Computed values

Formula, Space group, Method, Calculated G0W0 band gap without excitonic effects [eV]
MgZnSnO4, Imma, "G0W0 from r2SCAN, before the exciton", 4.63
Hf3SnO8, P2, "G0W0 from r2SCAN, before the exciton", 6.07